ε-diindium trisulfide by r²SCAN => unit cell volume (hexagonal axes, Z = 6) 669.0 Å³
B2 YAg by r²SCAN => unit cell volume 47.63 Å³, number of formula units Z 1
CsSe$_{3}$S$_{3}$ (space group No. 1) by r²SCAN+rVV10 => unit cell volume 436.1 Å³, number of formula units Z 2
Mo$_{3}$N (space group No. 187) by PBEsol => unit cell volume (Z = 1) 51.16 Å³, volume per atom 12.79 Å³